## Al1 As3 V12 in Pmmm
DFT-r2SCAN results
colour CIELAB (L*): 82
colour CIELAB (a*): 1
colour CIELAB (b*): 1
colour CIELAB (C*): 1

## Au5 Pd4 Zn2 in P2/m
DFT-r2SCAN results
colour CIELAB (L*): 80
colour CIELAB (a*): 0.00
colour CIELAB (b*): 4
colour CIELAB (C*): 4

## Cu3 Ga1 Y4 in R-3m
DFT-r2SCAN results
colour CIELAB (L*): 71
colour CIELAB (a*): 3
colour CIELAB (b*): 2
colour CIELAB (C*): 4

## SrZn2Bi2 in Fmmm
r²SCAN+rVV10 results
colour CIELAB (L*): 79
colour CIELAB (a*): -2
colour CIELAB (b*): -2
colour CIELAB (C*): 2